Computed values

When TlHgPuCl₆ (space group No. 163) is calculated with r2SCAN+U, the nearest neighbours (Hg–Cl) is 2.69 Å, the nearest neighbours (Pu–Cl) is 2.74 Å and the nearest neighbours (Tl–Cl) is 3.21 Å.
When LaScZn₁₀ (space group No. 47) is calculated with r²SCAN, the nearest neighbours (Zn–Zn) is 2.51 Å, the nearest neighbours (Sc–Zn) is 2.89 Å and the nearest neighbours (La–Zn) is 3.12 Å.
When RbCdFeCl₅ (space group No. 15) is calculated with r2SCAN+U+rVV10, the nearest neighbours (Fe–Cl) is 2.32 Å, the nearest neighbours (Cd–Cl) is 2.50 Å and the nearest neighbours (Rb–Cl) is 3.19 Å.
When TiCoRh4Zn2 (space group P4/mmm) is calculated with r²SCAN, the nearest neighbours (Co–Rh) is 2.58 Å, the nearest neighbours (Rh–Zn) is 2.58 Å and the nearest neighbours (Ti–Rh) is 2.61 Å.
When BaLa₂Se₃ (space group No. 164) is calculated with r2SCAN+rVV10, the nearest neighbours (La–Se) is 3.04 Å and the nearest neighbours (Ba–Se) is 3.24 Å.
We ran r²SCAN on CaPdPt₂O₆ (space group No. 65) and found that its nearest neighbours (Pd–O) is 2.00 Å, its nearest neighbours (Pt–O) is 2.01 Å and its nearest neighbours (Ca–O) is 2.31 Å.
We ran r2SCAN+rVV10 on C₂₂H₁₈N₄O₂S₂ (space group No. 2) and found that its nearest neighbours (H–N) is 1.02 Å, its nearest neighbours (C–H) is 1.08 Å, its nearest neighbours (C–O) is 1.23 Å, its nearest neighbours (C–N) is 1.33 Å, its nearest neighbours (C–C) is 1.38 Å and its nearest neighbours (C–S) is 1.68 Å.
When LiNi₆O₆F (space group No. 139) is calculated with r2SCAN+U, the nearest neighbours (Ni–O) is 2.07 Å, the nearest neighbours (Li–F) is 2.08 Å and the nearest neighbours (Li–O) is 2.08 Å.